Calculated properties

formula, space group, expt., method, result
La4MgRh, F-43m, -, r2SCAN, hull distance 0.0 meV atom⁻¹; cohesive energy per atom 4.20 eV/atom; DOS(EF) 0.87 per eV per atom; unrenormalized Sommerfeld coefficient γ0 12.30 mJ/(mol K²); ρ_calc 6.07 g/cm^3
OsCl4F2, P-1, -, r²SCAN+rVV10, hull distance 19 meV atom⁻¹; cohesive energy per atom 3.26 eV/atom; DOS(EF) 0.35 per eV per atom; unrenormalized Sommerfeld coefficient γ0 5.81 mJ/(mol K²); ρ_calc 4.37 g/cm^3; formation energy per atom including spin-orbit coupling -1.030 eV/atom
ThCr4Al8, I4/mmm, -, r2SCAN, hull distance 6 meV atom⁻¹; cohesive energy per atom 4.02 eV/atom; DOS(EF) 0.36 per eV per atom; unrenormalized Sommerfeld coefficient γ0 10.9 mJ/(mol K²); ρ_calc 5.08 g/cm^3; formation energy per atom including spin-orbit coupling -0.284 eV/atom
AgAu2Sn6, C2/m, -, r2SCAN, hull distance 84 meV atom⁻¹; cohesive energy per atom 3.23 eV/atom; DOS(EF) 0.29 per eV per atom; unrenormalized Sommerfeld coefficient γ0 6.21 mJ/(mol K²); ρ_calc 8.90 g/cm^3; formation energy per atom including spin-orbit coupling 0.016 eV/atom
CuMnBr5, C2/c, -, r²SCAN+U+rVV10, hull distance 88 meV atom⁻¹; DOS(EF) 0.35 per eV per atom; unrenormalized Sommerfeld coefficient γ0 5.74 mJ/(mol K²); ρ_calc 4.57 g/cm^3
Nb2WFe5B2, P4/mbm, -, r2SCAN, hull distance 186 meV atom⁻¹; cohesive energy per atom 5.81 eV/atom; DOS(EF) 0.49 per eV per atom; unrenormalized Sommerfeld coefficient γ0 11.6 mJ/(mol K²); ρ_calc 9.80 g/cm^3; formation energy per atom including spin-orbit coupling -0.156 eV/atom
Sc4AuC3, P63/mmc, -, r2SCAN, hull distance 99 meV atom⁻¹; cohesive energy per atom 5.87 eV/atom; DOS(EF) 0.31 per eV per atom; unrenormalized Sommerfeld coefficient γ0 5.84 mJ/(mol K²); ρ_calc 5.76 g/cm^3; formation energy per atom including spin-orbit coupling -0.562 eV/atom
LaNi2SnGe, P4/nmm, -, r2SCAN, hull distance 0.0 meV atom⁻¹; cohesive energy per atom 4.72 eV/atom; DOS(EF) 0.62 per eV per atom; unrenormalized Sommerfeld coefficient γ0 7.30 mJ/(mol K²); ρ_calc 8.01 g/cm^3; formation energy per atom including spin-orbit coupling -0.642 eV/atom
Ho2Co2Al, Immm, -, r2SCAN, hull distance 4 meV atom⁻¹; DOS(EF) 0.71 per eV per atom; unrenormalized Sommerfeld coefficient γ0 8.35 mJ/(mol K²); ρ_calc 8.64 g/cm^3; net moment of the non-4f electrons 0.00 μB per formula unit
Nd5Co19B6, P6/mmm, -, r2SCAN, hull distance 72 meV atom⁻¹; DOS(EF) 0.53 per eV per atom; unrenormalized Sommerfeld coefficient γ0 37.2 mJ/(mol K²); ρ_calc 8.47 g/cm^3; net moment of the non-4f electrons 18.89 μB per formula unit
YScRu2, Fm-3m, -, r2SCAN, hull distance 44 meV atom⁻¹; cohesive energy per atom 5.58 eV/atom; DOS(EF) 0.64 per eV per atom; unrenormalized Sommerfeld coefficient γ0 6.00 mJ/(mol K²); ρ_calc 7.82 g/cm^3
Ti3GaH, Pm-3m, -, r2SCAN, hull distance 0.0 meV atom⁻¹; cohesive energy per atom 4.30 eV/atom; DOS(EF) 0.77 per eV per atom; unrenormalized Sommerfeld coefficient γ0 9.10 mJ/(mol K²); ρ_calc 5.43 g/cm^3
FeTi3S6, R-3, Fe0.3333TiS2 (alloy): Sommerfeld coefficient = 30 mJ/(mol K²), r2SCAN, hull distance 0.0 meV atom⁻¹; cohesive energy per atom 5.04 eV/atom; DOS(EF) 0.35 per eV per atom; unrenormalized Sommerfeld coefficient γ0 8.4 mJ/(mol K²); ρ_calc 3.70 g/cm^3
Hf2Pd3Cu2, C2/m, -, r2SCAN, hull distance 54 meV atom⁻¹; cohesive energy per atom 5.25 eV/atom; DOS(EF) 0.36 per eV per atom; unrenormalized Sommerfeld coefficient γ0 5.88 mJ/(mol K²); ρ_calc 12.31 g/cm^3; formation energy per atom including spin-orbit coupling -0.563 eV/atom
VFeRu3, P-1, -, r2SCAN, hull distance 139 meV atom⁻¹; cohesive energy per atom 5.68 eV/atom; DOS(EF) 0.81 per eV per atom; unrenormalized Sommerfeld coefficient γ0 9.50 mJ/(mol K²); ρ_calc 10.36 g/cm^3
Ba2AgAu3In4, P-4m2, -, r2SCAN, hull distance 12 meV atom⁻¹; cohesive energy per atom 3.26 eV/atom; DOS(EF) 0.59 per eV per atom; unrenormalized Sommerfeld coefficient γ0 13.8 mJ/(mol K²); ρ_calc 9.01 g/cm^3; formation energy per atom including spin-orbit coupling -0.593 eV/atom